First-principles data

r2SCAN with HSE06 band edges gives H at an interstitial site in rubidium sodium aluminum fluoride (Rb₂NaAl₆F₂₁) (C2) (in the growth environment that most promotes this defect) (remark: By its imaginary polar vibration the perfect crystal would distort at 0 K, and these numbers are for the undistorted form) a defect formation energy ΔHD,q (q = +1, EF = EV) of -3.50 eV, a defect formation energy ΔHD,q (q = 0, EF = EV) of 3.35 eV and a defect formation energy ΔHD,q (q = -1, EF = EV) of 10.27 eV.

r²SCAN gives TlCs₂AsF₆ (Fm3̄m) a distance to the convex hull of 74 meV per atom, an E_coh of 3.61 eV per atom, a ρ_calc of 5.25 g/cm^3 and a formation energy per atom including spin-orbit coupling of -2.436 eV per atom.

r²SCAN predicts that InB2AsSb2 (P3m1) has a lowest optical-branch frequency at the BZ center (negative for an imaginary mode) of 23.04 1/cm.

r2SCAN with HSE06 band edges predicts that Cr on Mg's site in BiMgVO5 (P21/c) (remark: further charges may be stable) has a zero-phonon energy for electron capture at a centre of charge +2 of 3.41 eV, a Franck–Condon relaxation energy on electron trapping by the +2 charge state of 0.79 eV, a mean phonon energy ħω for electron capture at q = +2 of 81 meV, a lower limit on the Huang–Rhys factor for electron capture by a center of charge +2 of 9.7 and a luminescence peak if a centre of charge +2 captures an electron radiatively of 2.62 eV.